Computed values

FrK3Br4 in Cmmm
functional: PBEsol+D4+SOC
unit cell volume: 604.5 Å³
number of atoms in the cell: 16

Zr3AgZn2 in P4mm
functional: DFT-r2SCAN
volume of the unit cell: 114.8 Å³
number of formula units Z: 1
volume per atom: 19.13 Å³

Li2N2C2SO in Pm
functional: SevenNet-l3i5+D3(BJ) (machine-learned potential)
conventional cell volume (8 atoms): 117.9 Å³

LuNbS2O2 in C2
functional: DFT-PBEsol
cell volume V: 394.0 Å³
number of formula units Z: 4
volume per atom: 16.42 Å³

Pt5NiPdSi2 in I-4m2
functional: DFT-r2SCAN
unit cell volume: 285.3 Å³
number of atoms in the cell: 18

InGa5Se4S2 in Cm
functional: r²SCAN+rVV10
volume of the unit cell: 588.0 Å³
number of formula units Z: 2
volume per atom: 24.50 Å³

Ba4TiAs4 in P42/nmc
functional: r²SCAN+rVV10
unit cell volume: 609.5 Å³
number of atoms in the cell: 18
volume per atom: 33.86 Å³

P2Te4O13 in P21/c
functional: r²SCAN+rVV10
cell volume V: 1038 Å³
number of atoms in the cell: 76
volume per atom: 13.66 Å³

HfZrCdC in Amm2
functional: DFT-PBEsol
unit cell volume (16 atoms): 270.2 Å³

La2Ru2B2C in C2/m
functional: DFT-r2SCAN
conventional cell volume (Z = 2): 236.6 Å³
volume per atom: 16.90 Å³

MgAg2Sn in I4/mmm
functional: DFT-PBE
unit cell volume: 161.3 Å³
number of formula units Z: 2

Ca2ErCu3 in Amm2
functional: DFT-r2SCAN
volume of the conventional unit cell (12 atoms): 278.0 Å³

Cd3Be3Se4Te2 in P3m1
functional: r²SCANh
conventional cell volume: 294.8 Å³
number of atoms in the cell: 12
volume per atom: 24.57 Å³

SrLaPt6P2 in P4/nmm
functional: DFT-r2SCAN
volume of the unit cell (20 atoms): 369.8 Å³
volume per atom: 18.49 Å³

La2ZnSi in P21/m
functional: MACE-MPA-0 (machine-learned potential)
unit cell volume (8 atoms): 212.7 Å³

gallium-I
functional: PBE+rVV10L
cell volume (8 atoms): 158.8 Å³

YAg2Ga2 in Fmmm
functional: DFT-r2SCAN
unit-cell volume: 391.1 Å³
number of atoms in the cell: 20
volume per atom: 19.55 Å³

high-temperature V3O5 in C2/c
functional: DFT-r2SCAN
cell volume: 323.2 Å³
number of formula units Z: 4

ScSbSe in P4/nmm
functional: DFT-r2SCAN
cell volume V: 138.4 Å³
number of atoms in the cell: 6

Na6IF12 in R-3
functional: DFT-r2SCAN
unit cell volume (hexagonal axes): 841.9 Å³
number of atoms in the cell: 57

BaHo2ZnO5 in Pnma
functional: r²SCAN0
volume of the conventional unit cell: 483.5 Å³
number of formula units Z: 4

Pb5SSeTe3 in I4mm
functional: PET-OMAD-S (machine-learned potential)
unit-cell volume: 620.7 Å³
number of formula units Z: 2

Tl2BiF5 in Cmcm
functional: DFT-r2SCAN
unit cell volume: 601.3 Å³
number of formula units Z: 4

SrCdTi2N4 in P4mm
functional: DFT-r2SCAN
cell volume: 110.6 Å³
number of formula units Z: 1